At the MS2 level, L10 PtHg shows a formation energy of 0.0 eV per atom.
According to r2SCAN, Ta5Fe4P4 in I4/m, #87 has a formation energy of -0.7 eV per atom.
According to PBEsol, Rh5GaAs in P4/mmm, #123 has a formation energy of -0.3 eV per atom.
At the r2SCAN level, AgZn4Ga in C2/m, #12 shows a formation energy of 0.0 eV per atom.